First-principles data

Formula & Space group & Theory & Result \\
\hline
MnPd$_2$ & C2/m & r2SCAN & second-order elastic constant C$_{11}$ 236 GPa; second-order elastic constant C$_{12}$ 135 GPa; second-order elastic constant C$_{13}$ 93.2 GPa; second-order elastic constant C$_{22}$ 201 GPa; second-order elastic constant C$_{23}$ 116 GPa; second-order elastic constant C$_{33}$ 245 GPa \\
CaPo & Fm-3m & r2SCAN+rVV10 & second-order elastic constant C$_{11}$ 85.2 GPa; second-order elastic constant C$_{12}$ 12.7 GPa; second-order elastic constant C$_{44}$ 18.0 GPa \\
Cu$_6$OF$_{11}$ & P1 & r2SCAN & second-order elastic constant C$_{44}$ 85.2 GPa; second-order elastic constant C$_{55}$ 36.5 GPa; second-order elastic constant C$_{66}$ 34.5 GPa; second-order elastic constant C$_{14}$ 1.8 GPa; second-order elastic constant C$_{15}$ 2.0 GPa; second-order elastic constant C$_{16}$ -15.1 GPa \\
Mn$_2$Pd$_3$Sn & C2/m & r2SCAN & second-order elastic constant C$_{11}$ 226 GPa; second-order elastic constant C$_{12}$ 114 GPa; second-order elastic constant C$_{13}$ 93.7 GPa; second-order elastic constant C$_{22}$ 199 GPa; second-order elastic constant C$_{23}$ 96.9 GPa; second-order elastic constant C$_{33}$ 218 GPa \\
Nb$_5$W$_4$Al & P4/mmm & r2SCAN & second-order elastic constant C$_{11}$ 350 GPa; second-order elastic constant C$_{12}$ 166 GPa; second-order elastic constant C$_{13}$ 148 GPa; second-order elastic constant C$_{33}$ 341 GPa; second-order elastic constant C$_{44}$ 67.3 GPa; second-order elastic constant C$_{66}$ 73.2 GPa \\
Ba3ZnGa & Cmcm & r2SCAN+rVV10 & second-order elastic constant C$_{11}$ 43.9 GPa; second-order elastic constant C$_{12}$ 9.1 GPa; second-order elastic constant C$_{13}$ 6.0 GPa; second-order elastic constant C$_{22}$ 24.5 GPa; second-order elastic constant C$_{23}$ 9.1 GPa; second-order elastic constant C$_{33}$ 44.0 GPa \\
In4As3P & Pmm2 & r2SCAN+rVV10 & second-order elastic constant C$_{11}$ 109 GPa; second-order elastic constant C$_{12}$ 28.7 GPa; second-order elastic constant C$_{13}$ 49.8 GPa; second-order elastic constant C$_{22}$ 109 GPa; second-order elastic constant C$_{23}$ 49.9 GPa; second-order elastic constant C$_{33}$ 88.2 GPa \\
V$_6$WRu$_5$ & Cmmm & r2SCAN & second-order elastic constant C$_{11}$ 405 GPa; second-order elastic constant C$_{12}$ 192 GPa; second-order elastic constant C$_{13}$ 172 GPa; second-order elastic constant C$_{22}$ 411 GPa; second-order elastic constant C$_{23}$ 168 GPa; second-order elastic constant C$_{33}$ 423 GPa \\
Y2RuSnC & P4/mmm & r2SCAN & second-order elastic constant C$_{11}$ 191 GPa; second-order elastic constant C$_{12}$ 39.7 GPa; second-order elastic constant C$_{13}$ 70.6 GPa; second-order elastic constant C$_{33}$ 331 GPa; second-order elastic constant C$_{44}$ 47.4 GPa; second-order elastic constant C$_{66}$ 22.2 GPa \\
Sr3PdSn3Ge2 & P-62m & r2SCAN & second-order elastic constant C$_{11}$ 70.3 GPa; second-order elastic constant C$_{12}$ 54.2 GPa; second-order elastic constant C$_{13}$ 30.9 GPa; second-order elastic constant C$_{33}$ 106 GPa; second-order elastic constant C$_{44}$ 36.2 GPa \\
AgCuCdSiTe$_4$ & I-4 & r2SCAN+rVV10 & second-order elastic constant C$_{16}$ -0.3 GPa \\
ZnIn2Te4 & I-4 & r2SCAN+rVV10 and r2SCAN & second-order elastic constant C$_{16}$ 0.3 GPa \\